DFT (PBE) predicts that Cs<sub>2</sub>NaAuCl<sub>6</sub> (#139) has a conventional cell volume (20 atoms) of 654.2 Å³.
r2SCAN+D3(BJ) predicts that SrCu<sub>3</sub>Si<sub>2</sub> (#194) has a cell volume V of 197.9 Å³ and a number of atoms in the cell of 12.
rVV10 gives ordered Ga<sub>0.5</sub>Al<sub>0.5</sub>P<sub>0.5</sub>Sb<sub>0.5</sub> (#156) a unit cell volume (4 atoms) of 103.4 Å³.
r2SCAN meta-GGA predicts that Ce2Ni3Ru3B4 (P2/m) has a volume of the conventional unit cell (Z = 1) of 146.2 Å³.
PET-OMat-S (machine-learned potential) gives Zn<sub>5</sub>S<sub>3</sub>Te<sub>2</sub> (#5) a cell volume of 471.7 Å³, a number of formula units Z of 2 and a volume per atom of 23.59 Å³.
r2SCAN meta-GGA gives Mn<sub>2</sub>BeAl (#123) a unit cell volume of 47.68 Å³ and a number of atoms in the cell of 4.
r2SCAN meta-GGA gives Y36Mo5TeO72 (P-1) a unit cell volume (Z = 1) of 1538 Å³.
mBEEF predicts that NaAlS<sub>2</sub> (#166) has a unit cell volume (hexagonal axes) of 212.2 Å³, a number of atoms in the cell of 12 and a volume per atom of 17.68 Å³.
r2SCAN meta-GGA predicts that Pt<sub>5</sub>Cu<sub>4</sub> (#139) has a cell volume of 248.1 Å³ and a number of atoms in the cell of 18.
r2SCAN meta-GGA gives Ta<sub>2</sub>WN<sub>3</sub> (#189) a unit cell volume (6 atoms) of 67.22 Å³.
PET-OMat-S (machine-learned potential) gives ordered PbMgS<sub>0.5</sub>TeSe<sub>0.5</sub> (#38) a unit-cell volume of 478.9 Å³ and a number of atoms in the cell of 16.
r2SCAN meta-GGA predicts that Sc<sub>3</sub>Cu<sub>2</sub>Si<sub>4</sub> (#12) has a cell volume V (Z = 2) of 286.6 Å³.
DFT (PBEsol) predicts that nickel germanide (#198) has a volume of the conventional unit cell (8 atoms) of 101.1 Å³.
DFT (PBEsol) gives Al<sub>4</sub>ZrSiO<sub>10</sub> (#38) a unit cell volume of 326.6 Å³ and a number of atoms in the cell of 32.
DFT (PBEsol) gives Mn<sub>3</sub>PtCo<sub>2</sub>Sb<sub>3</sub> (#156) a volume of the unit cell (Z = 1) of 151.3 Å³.
r2SCAN+rVV10 gives RbNaNi<sub>2</sub>Rh<sub>2</sub>AlSi<sub>3</sub> (#25) a volume of the unit cell (Z = 1) of 182.0 Å³ and a volume per atom of 18.20 Å³.
PET-OMAD-S (machine-learned potential) gives NbCoB<sub>2</sub> (#62) a cell volume (16 atoms) of 150.0 Å³.
mBEEF gives BeZnS<sub>2</sub> (#115) a cell volume of 67.74 Å³, a number of atoms in the cell of 4 and a volume per atom of 16.94 Å³.
DFT (PBEsol) predicts that Hf<sub>2</sub>MoPt (#225) has a cell volume of 278.7 Å³ and a number of atoms in the cell of 16.
MACE-MPA-0 (machine-learned potential) gives TaMo<sub>4</sub> (#166) a unit cell volume (hexagonal axes, Z = 3) of 241.9 Å³ and a volume per atom of 16.13 Å³.
DFT (PBEsol) predicts that CaGdCuO<sub>4</sub> (#107) has a cell volume of 163.8 Å³ and a number of formula units Z of 2.
HSE06 hybrid DFT gives CaHfPb<sub>2</sub>O<sub>6</sub> (#216) (remark: doubtful: two programs disagree under PBEsol) a unit cell volume (Z = 4) of 567.9 Å³ and a volume per atom of 14.20 Å³.
r2SCAN meta-GGA gives YbMgGe (Pnma) a conventional cell volume of 267.5 Å³ and a number of formula units Z of 4.
r2SCAN meta-GGA gives VWMo (#38) a conventional cell volume (12 atoms) of 178.8 Å³ and a volume per atom of 14.90 Å³.